DFT results

formula & symmetry & case & method & remark & result & measured \\
\hline
Dy$_3$WO$_6$(BO$_3$) & P6$_3$ & - & DFT (r2SCAN) & signs depend on the cell's orientation & ions' part of the Pockels coefficient (r33) 1.46 pm/V; ions' part of the Pockels coefficient (r13) 0.24 pm/V; ions' part of the Pockels coefficient (r41) -0.13 pm/V; ions' part of the Pockels coefficient (r51) -0.05 pm/V & - \\
As-doped NiGe(101)/Ge(111) interface (As on Ge site) & - & 0.9×10¹⁴ per cm² & DFT (r2SCAN) & an idealized interface; this method failed its lab check & segregation energy (from the interior of Ge) -1.13 eV; segregation energy (from the interior of NiGe) -0.50 eV; shift of the electron barrier (doped less clean) 0.10 eV & - \\
Sr$_2$Fe$_3$O$_3$Se$_2$ & Pbam & - & DFT (r2SCAN) & - & volume 15.8 Å³/atom & - \\
PuAsOSe2 & Pccm & - & DFT (r2SCAN) & - & volume 21.4 Å³/atom & - \\
PdAuAl$_2$ & P4/mmm & - & PET-MAD-S 1.6 (machine-learned potential) & - & bulk modulus 144 GPa & - \\
RaCa2Y6O12 & P-6 & - & DFT (r2SCAN) & - & free path beyond which half of the heat is carried at 300 K by the Boltzmann equation in r2SCAN 25.2 nm; mean lattice thermal conductivity with one isotope of each element at 300 K by the Boltzmann equation in r2SCAN 3.95 W/(m K); share of the heat-carrying phonons' scattering that is by four-phonon collisions at 300 K by the Boltzmann equation in r2SCAN 6.4 % & - \\
Al3P2Sb & P3m1 & - & PET-OMAD-S+D3(BJ) (machine-learned potential) & - & volume 22.4 Å³/atom & - \\
F-43m ZnS(110) on Pnma CaTiO3(100) & - & - & r2SCAN+rVV10 with HSE06 band edges & - & valence offset (film less substrate) 2.34 eV; conduction offset (film less substrate) 1.82 eV & - \\
Zr$_3$Pd$_2$ & P4/mbm & - & DFT (r2SCAN) & - & colour CIELAB (L*) 81; colour CIELAB (a*) -1; colour CIELAB (b*) 11; colour CIELAB (C*) 11 & - \\
YVO$_4$ & I4$_1$/amd & - & an optimally tuned hybrid with spin-orbit coupling & - & computed band gap 5.17 eV & band gap 3.7 eV (phosphor host, Eu activated) \\
Ca(BH4)2 & P42/m & - & DFT (r2SCAN) & - & computed band gap 5.68 eV & - \\
AlVMoO$_7$ & Pnma & - & DFT (r2SCAN) & - & highest polar longitudinal frequency 1093 cm-1 & - \\